First-principles data

Q: What does r2SCAN give for tetragonal SrPt$_{2}$Al$_{2}$ in P4/nmm, #129?
A: The density is 8.94 g/cm³, the cohesive energy is 5.13 eV/atom and the states at Fermi level is 0.47 per eV per atom.

Q: What does r2SCAN+U give for CdMnO2 in I-42d?
A: The density is 5.62 g/cm³ and the energy above competing phases is 57 meV/atom.

Q: What does r2SCAN+U give for trigonal YMnOsO$_{6}$ in P312, #149?
A: The density is 6.64 g/cm³.

Task: estimate the r2SCAN+rVV10 result for orthorhombic Li$_{2}$BeF$_{4}$ in Pnma, #62.
Answer: density 1.90 g/cm³, energy above competing phases 45 meV/atom and cohesive energy 4.84 eV/atom

Task: estimate the rev-vdW-DF2 result for brucite Mg(OH)2 in P-3m1.
Answer: density 2.38 g/cm³ and energy above competing phases -16 meV/atom
Measurements on Mg(OH)2 (P-3m1) find a density of 2.4 g/cm³ (brucite).

Task: estimate the r2SCAN result for rhombohedral TlCuO$_{3}$ in R3c, #161.
Answer: density 9.50 g/cm³ and cohesive energy 3.55 eV/atom

Q: What does PBE give for triclinic Fe$_{2}$OBr$_{4}$ in P1, #1?
A: The density is 2.53 g/cm³, the energy above competing phases is 23 meV/atom and the cohesive energy is 3.29 eV/atom.

Task: estimate the PBEsol result for gamma-VH2 in Fm-3m (-0.5% biaxial strain in the (001) plane).
Answer: density 4.901 g/cm³, mean distance to the nearest neighbour 1.800 Å, shortest distance from H to its first shell of neighbours 1.800 Å, longest distance from H to its first shell of neighbours 1.800 Å and strain normal to the (001) plane 0.411 %
Experiment gives unstrained VH2 (Fm-3m) a density of 4.51 g/cm³.

Task: estimate the PBEsol result for C15 CaPd$_{2}$.
Answer: density 7.631 g/cm³, mean distance to the nearest neighbour 2.844 Å, lattice constant a 7.607 Å and mean distance from the Pd site to its 6 nearest neighbours 2.690 Å
When it is measured, a = 7.65 Å (MgCu2 type).

Q: What does r2SCAN+U give for monoclinic LiCo$_{5}$O$_{6}$ in C2/m, #12?
A: The density is 5.86 g/cm³.

Q: What does r2SCAN+rVV10 give for ZrSiTe in P4/nmm?
A: The density is 6.12 g/cm³, the cohesive energy is 5.35 eV/atom and the states at Fermi level is 0.208 per eV per atom.
Measurements on it find a density of 6.309 g/cm³ (tetragonal, X-ray density from lattice parameters).

Task: estimate the LDA result for hexagonal Pt$_{2}$PbSn$_{2}$ in P6$_{3}$/mmc, #194.
Answer: density 12.81 g/cm³ and states at Fermi level 0.40 per eV per atom

Q: What does PBEsol give for AlRhCu6 in P-6m2?
A: The density is 8.861 g/cm³, the mean distance to the nearest neighbour is 2.553 Å, the lattice constant a is 5.147 Å, the lattice constant c is 4.176 Å and the mean distance from the Al site to its 12 nearest neighbours is 2.573 Å.

Task: estimate the r2SCAN result for YIr2Si2 in I4/mmm.
Answer: density 10.73 g/cm³, energy above competing phases -95 meV/atom, cohesive energy 6.72 eV/atom and states at Fermi level 0.35 per eV per atom

Q: What does r2SCAN+rVV10 give for monoclinic RbH$_{2}$I$_{2}$Br in Cm, #8?
A: The density is 3.59 g/cm³ and the cohesive energy is 2.30 eV/atom.

Task: estimate the r2SCAN+U result for orthorhombic MnVF$_{4}$ in Cmmm, #65.
Answer: density 3.91 g/cm³

Task: estimate the r2SCAN result for orthorhombic LiCaSc$_{2}$C$_{4}$ in Immm, #71.
Answer: density 3.01 g/cm³, energy above competing phases 124 meV/atom, cohesive energy 5.55 eV/atom and states at Fermi level 0.41 per eV per atom

Q: What does r2SCAN+rVV10 give for tetragonal AgBi$_{2}$O$_{2}$Br$_{3}$ in I4/mmm, #139?
A: The density is 7.48 g/cm³, the cohesive energy is 3.36 eV/atom and the states at Fermi level is 0.038 per eV per atom.

Q: What does PBE give for cubic ZrB$_{12}$ in Fm$\bar{3}$m, #225?
A: The density is 3.62 g/cm³, the energy above competing phases is 15 meV/atom, the cohesive energy is 6.46 eV/atom and the states at Fermi level is 0.10 per eV per atom.
Experiment gives it a density of 3.7 g/cm³ (UB12 type, theoretical, from lattice).

Task: estimate the PBEsol result for hexagonal RuAu in P$\bar{6}$m2, #187.
Answer: density 16.31 g/cm³, mean distance to the nearest neighbour 2.761 Å, lattice constant a 2.761 Å, lattice constant c 4.597 Å and mean distance from the Au site to its 12 nearest neighbours 2.779 Å

Q: What does optB86b-vdW give for orthorhombic LiSnO(OH) in Pmn2$_{1}$, #31?
A: The density is 4.24 g/cm³.

Q: What does r2SCAN+rVV10 give for orthorhombic CdFe$_{2}$Se$_{4}$ in P222, #16?
A: The density is 4.92 g/cm³ and the cohesive energy is 3.54 eV/atom.

Q: What does r2SCAN give for trigonal RuIr$_{3}$B in P3m1, #156?
A: The density is 18.16 g/cm³, the cohesive energy is 6.87 eV/atom and the states at Fermi level is 0.651 per eV per atom.

Q: What does r2SCAN give for orthorhombic RbCu$_{2}$H$_{3}$ in Cmcm, #63?
A: The density is 3.80 g/cm³, the energy above competing phases is 37 meV/atom and the cohesive energy is 2.68 eV/atom.